Simulation summary

Calculations on CsRbHg₃Sn₂S₈ (P1) with HISS+SOC yield a unit cell volume (Z = 1) of 461.5 Å³ and a volume per atom of 30.76 Å³.

Calculations on Ga₄Al₃N₇ (R3m) with GGA-PBEsol yield a unit cell volume (hexagonal axes) of 461.4 Å³ and a number of atoms in the cell of 42.

Calculations on Cs2AcF5 (Pnma) with r2SCAN meta-GGA yield a unit-cell volume (32 atoms) of 725.4 Å³.

With MACE-MPA-0 (machine-learned potential), we obtain for HfZr₂S₆ (P3̄m1) a unit cell volume (9 atoms) of 165.9 Å³.

Calculations on NaPb₂GaO₄ (I4̄2m) with HSE12 yield a unit cell volume (16 atoms) of 279.6 Å³.

Calculations on SnTe₄ (R3̄m) with rev-vdW-DF2 yield a cell volume (hexagonal axes, 15 atoms) of 480.7 Å³ and a volume per atom of 32.05 Å³.

Calculations on Cu₈Ga (I4/mmm) with HSE06 hybrid DFT yield a volume of the conventional unit cell of 220.8 Å³, a number of formula units Z of 2 and a volume per atom of 12.26 Å³.

Calculations on Zr₅Sn₃ (P6₃/mcm) with MACE-MPA-0 (machine-learned potential) yield a cell volume V (16 atoms) of 369.7 Å³.

Calculations on Ba3Co (Cmmm) with MACE-MPA-0 (machine-learned potential) yield a unit cell volume of 389.2 Å³, a number of atoms in the cell of 8 and a volume per atom of 48.65 Å³.

Calculations on Hf₂N₂Se (P6₃/mmc) with SCAN yield a volume of the unit cell of 146.5 Å³, a number of formula units Z of 2 and a volume per atom of 14.65 Å³.

Calculations on Bi2Te (P-3m1) with r²SCAN+rVV10 yield a unit-cell volume of 315.0 Å³ and a number of formula units Z of 3.

Calculations on yttrium fluoroselenide (Pnma) with HSE06 hybrid DFT yield a volume of the unit cell of 264.5 Å³, a number of formula units Z of 4 and a volume per atom of 22.04 Å³.

Calculations on Pb3Sn2SeTe4 (I4mm) with GGA-PBEsol yield a unit cell volume of 630.4 Å³ and a number of atoms in the cell of 20.

Calculations on Tb₂MnVO₆ (P2₁/c) with PBE+U yield a volume of the conventional unit cell (20 atoms) of 240.4 Å³ and a volume per atom of 12.02 Å³.

With PET-MAD-S 1.6 (machine-learned potential), we obtain for SiGe (R3̄m) a cell volume (hexagonal axes) of 256.8 Å³ and a number of atoms in the cell of 12.

With DFT-LDA, we obtain for Heusler Co₂TiSi a volume of the conventional unit cell of 177.6 Å³, a number of formula units Z of 4 and a volume per atom of 11.10 Å³.